Formula, Space group, Theory, Lowest optical phonon at the zone centre (negative if imaginary) [cm⁻¹], Mean linear thermal expansion coefficient at 300 K [10⁻⁶/K], Mean Grüneisen parameter at 300 K, Heat capacity at constant pressure at 300 K [J/(mol K)], Entropy at 298.15 K [J/(mol K)]
VAsP, No. 12, DFT (PBEsol), 148.2, 7.793, 1.376, 66.06, 68.04
ordered Ga0.5Al0.5P0.5Sb0.5, No. 115, DFT (PBEsol), 54.46, 4.888, 0.630, 45.02, 60.30